ordered Cs$_2$Sn$_{0.5}$Ge$_{0.5}$Cl$_6$ (R$\bar{3}$m) by DFT (r2SCAN) → unit-cell volume (hexagonal axes) 1693 Å³, number of atoms in the cell 54